r2SCAN+rVV10 gives AgCuAs2Se4 [Fmm2] an energy above the convex hull of 105 meV atom⁻¹, an E_coh per atom of 3.08 eV per atom, a D(EF) of 0.19 per eV per atom, a bare Sommerfeld coefficient of 3.60 mJ/(mol K²) and a density of 6.42 g cm⁻³.
PBEsol+DMFT predicts that Ta2WVC4 [Amm2] has a γ of 13.312 mJ/(mol K²).
r²SCAN gives LaPd4In2Ga [R-3m] an energy above the convex hull of 83 meV atom⁻¹, an E_coh per atom of 4.18 eV per atom, a D(EF) of 0.48 per eV per atom, a bare Sommerfeld coefficient of 9.12 mJ/(mol K²) and a density of 9.21 g cm⁻³.
PBEsol+DMFT gives VSn2S6 [R-3] (on the lattice of ZrSn2S6) a γ of 13.590 mJ/(mol K²).
r²SCAN predicts that SrCaCuO3 [C2/m] has a heat capacity at constant volume (50 K) of 17.4 J/(mol K), a heat capacity at constant volume (100 K) of 57.6 J/(mol K), a heat capacity at constant volume (200 K) of 106.2 J/(mol K), a heat capacity at constant volume (298 K) of 126.0 J/(mol K), a heat capacity at constant volume (600 K) of 142.8 J/(mol K) and a heat capacity at constant volume (1000 K) of 147.0 J/(mol K).
r²SCAN gives La6PdAl2 [P-62m] an energy above the convex hull of 57 meV atom⁻¹, an E_coh per atom of 4.23 eV per atom, a D(EF) of 1.11 per eV per atom, a bare Sommerfeld coefficient of 23.58 mJ/(mol K²) and a density of 6.01 g cm⁻³.
r²SCAN gives Ta2FeB2 [Immm] an energy above the convex hull of 60 meV atom⁻¹, an E_coh per atom of 7.25 eV per atom, a D(EF) of 0.33 per eV per atom, a bare Sommerfeld coefficient of 3.90 mJ/(mol K²), a density of 13.05 g cm⁻³ and a ΔHf (incl. SOC) of -0.658 eV per atom.
r²SCAN gives Y4Zr [I4/m] an energy above the convex hull of 136 meV atom⁻¹, an E_coh per atom of 4.30 eV per atom, a D(EF) of 1.03 per eV per atom, a bare Sommerfeld coefficient of 12.15 mJ/(mol K²) and a density of 4.83 g cm⁻³.